Simulation summary

Q: What does DFT-r2SCAN give for Fe9Co4Si3 (Fm-3m)?
A: The cell volume (Z = 8) is 1417 Å³.

Task: estimate the PET-OMat-S (machine-learned potential) result for cubic Li1 Ni1 Rh1 Sc1 (F-43m).
Answer: unit cell volume (Z = 4) 228.1 Å³